Calculated properties

DFT-r2SCAN predicts that BaSnSb₂S₆ (R3̄) has a conventional cell volume (hexagonal axes, 30 atoms) of 817.2 Å³.

r2SCAN+D4 gives HfTaTeI7 (P2) a volume of the unit cell (Z = 2) of 779.6 Å³.

SOGGA gives rhombohedral CsGeBr₃ (R3m) a conventional cell volume (hexagonal axes, 15 atoms) of 484.0 Å³.

DFT-PBEsol gives In₂GaAs₃ (Imm2) a unit cell volume of 315.5 Å³, a number of formula units Z of 2 and a volume per atom of 26.29 Å³.

DFT-HSE06 gives chalcopyrite CdGeP₂ a cell volume (Z = 4) of 359.5 Å³.

PET-MAD-S 1.6 (machine-learned potential) predicts that HfTiVN₃ (P3m1) has a conventional cell volume of 59.97 Å³ and a number of formula units Z of 1.

r2SCAN+U predicts that Mn₃MoO₆ (R3̄) has a unit cell volume (hexagonal axes, Z = 6) of 706.2 Å³.

r2SCAN+rVV10 predicts that Cd₂PCl₂ (P2₁/c) has a volume of the unit cell (Z = 4) of 476.0 Å³.

DFT-r2SCAN predicts that LiNi₁₆Si₂₄Te₈ (R3̄m) has a cell volume V (hexagonal axes, Z = 3) of 2377 Å³.

PET-MAD-S 1.6 (machine-learned potential) gives Au3Ag2Sn3 (P63/mcm) a conventional cell volume (16 atoms) of 346.7 Å³.

r2SCAN+rVV10 gives AsTeI (P3m1) a unit cell volume (Z = 1) of 95.67 Å³.

DFT-r2SCAN predicts that WMo₁₀ (C2/m) has a conventional cell volume of 344.5 Å³ and a number of formula units Z of 2.

DFT-PBE predicts that Na₄I₃Cl (Pm3̄m) has a unit-cell volume of 258.4 Å³ and a number of atoms in the cell of 8.

DFT-r2SCAN gives Ta2Nb5Pd (I4/mmm) a unit cell volume (16 atoms) of 279.9 Å³.

DFT-r2SCAN gives ScTe (Fm3̄m) a unit cell volume (Z = 4) of 203.9 Å³.

PBEsol+D3(BJ) gives Ca₃Zn (Pm3̄m) a conventional cell volume (Z = 1) of 116.2 Å³.

DFT (LDA) predicts that Al₃P₂Sb (Immm) has a unit cell volume (Z = 2) of 217.6 Å³ and a volume per atom of 18.14 Å³.

PET-MAD-S 1.6+D3(BJ) (machine-learned potential) gives In₇GaTe₃Se₅ (P3m1) a volume of the conventional unit cell of 495.6 Å³ and a number of atoms in the cell of 16.

DFT-PBEsol gives Ta₅W₂ (C2/m) a cell volume V of 238.3 Å³, a number of atoms in the cell of 14 and a volume per atom of 17.02 Å³.

DFT-r2SCAN gives Y2MnPt3Si4 (P-4m2) a unit cell volume of 166.6 Å³ and a number of formula units Z of 1.

DFT-PBEsol predicts that cristobalite-type BAsO₄ has a conventional cell volume (Z = 2) of 138.9 Å³.

DFT-r2SCAN predicts that Na(NH₃)NH₂ (Cc) has a volume of the conventional unit cell (Z = 4) of 282.6 Å³.

HSE06+D3(BJ) predicts that C₁₂H₁₂N₂Te₂ (P1̄) has a cell volume V (28 atoms) of 313.4 Å³ and a volume per atom of 11.19 Å³.

DFT-r2SCAN gives FeTi2O5 (Cmcm) a conventional cell volume (Z = 4) of 366.4 Å³.

PET-OMat-S (machine-learned potential) gives AgCdGaSe3 (Cm) a volume of the unit cell (Z = 2) of 326.8 Å³.

r2SCAN-L gives Sn₃S₂Te (Immm) a unit cell volume of 327.6 Å³ and a number of formula units Z of 2.

vdW-DF-cx predicts that TaP (Pnma) has a volume of the unit cell (Z = 4) of 127.2 Å³.

MACE-MPA-0 (machine-learned potential) predicts that Sn₈S₄SeTe₃ (C2/m) has a unit cell volume of 903.4 Å³ and a number of atoms in the cell of 32.

DFT-PBEsol gives PbSnPo2 (R-3m) a conventional cell volume (hexagonal axes, Z = 3) of 411.6 Å³.

DFT-r2SCAN gives Mo₆Sn₂O (Fm3̄m) a volume of the conventional unit cell of 561.2 Å³ and a number of atoms in the cell of 36.

SevenNet-0 (machine-learned potential) predicts that ZnGeAs₂ (R3m) has a cell volume (hexagonal axes, Z = 3) of 284.9 Å³.

DFT-r2SCAN predicts that Ba₂FeNi₃P₈ (P4̄m2) has a conventional cell volume of 245.9 Å³ and a number of formula units Z of 1.